First-principles data

* MnFeAu$_{4}$Pd$_{3}$ (space group Cm, No. 8): AM05 (remark: another spin order may be lower) net magnetic moment 7.80 μB/formula unit
* Na2ZnCoF6 (space group P21/c): r2SCAN+U total spin moment 0.00 μB per formula unit
* MgVI$_{4}$ (space group P2/m, No. 10): rVV10 (remark: another spin order may be lower) net magnetic moment per formula unit 3.0 μB
* Co2IrNb4Se12 (space group C2/m): r2SCAN+rVV10 total spin moment 0.00 μB per formula unit